DFT results

At the r²SCAN level, CaLa (space group P-3m1) shows a net moment of 0.1 μB/formula unit.
At the PW91 level, Tl2VCS (space group P-6m2) (remark: doubtful; another spin order may be lower) shows a net moment of 0.85 μB/formula unit.
At the r²SCAN level, Mo2Cr3Si (space group P63/mmc) (remark: the magnetic order is undecided) shows a magnetic moment of 0.02 μB per formula unit.
According to HSE06, AgZnGaS3 (space group I-42d) has a total spin moment of 0.00 μB/formula unit.
At the LAK level, Mn3Co2Ni7 (space group Pmmm) (remark: another spin order may be lower) shows a net magnetic moment of 19.15 μB/formula unit.
According to PBEsol, LiCaGa (space group Pnma) has a net moment of 0.00 μB per formula unit.
According to optB86b-vdW, P2Se3 (space group C2) has a net moment per formula unit of 0.00 μB.
According to HSE06, Co2IrNi (space group P4/mmm) (remark: another spin order may be lower) has a magnetic moment per formula unit of 5.87 μB.
According to HSE06+D3, chalcopyrite CuInSe2 (space group I-42d) has a magnetic moment per formula unit of 0.00 μB.
According to PBE+U, Li5CrGe2O8 (space group C2) (remark: another spin order may be lower) has a total magnetic moment per formula unit of 2.99 μB.
At the r²SCAN level, Al6MoWCo4 (space group I4/mmm) (remark: another spin order may be lower) shows a magnetic moment per formula unit of 2.10 μB.
According to B3LYP, NiZrF6 (space group Fm-3m) (remark: other calculations of this phase find no net moment) has a total magnetic moment per formula unit of 2.0 μB.